[perturbation theory (r2SCAN)] InCd2AgS4 [Cm, no. 8]: high-frequency dielectric constant used as input to AMSET = 6.1
[perturbation theory (r2SCAN)] SnPbCaTe3 [Imm2, no. 44], temperature: 600, bands: hse06, carriers: holes, doping: 19: high-frequency dielectric constant used as input to AMSET = 16.8
[perturbation theory (r2SCAN)] Cu2Co2Hf3Sb4 [P-4m2, no. 115], temperature: 300, bands: hse06, carriers: electrons, doping: 19: high-frequency dielectric constant used as input to AMSET = 19.4
[perturbation theory (r2SCAN)] beta′-MoO3, temperature: 900, bands: hse06, carriers: electrons, doping: 19: high-frequency dielectric constant used as input to AMSET = 5.5
[perturbation theory (r2SCAN)] ordered Cu2Cd0.5Zn0.5SnS4 [P-42m, no. 111]: high-frequency dielectric constant used as input to AMSET = 9.7
[perturbation theory (r2SCAN)] Sr4Sb2Te [I-42d, no. 122], temperature: 300, bands: hse06, carriers: electrons, doping: 19: high-frequency dielectric constant used as input to AMSET = 7.9
[perturbation theory (r2SCAN)] ordered CdSb0.75As0.25 [P21, no. 4], temperature: 600, bands: hse06, carriers: electrons, doping: 19: high-frequency dielectric constant used as input to AMSET = 20.2
[perturbation theory (r2SCAN)] Cd4GeSe6 [Cc, no. 9]: high-frequency dielectric constant used as input to AMSET = 6.8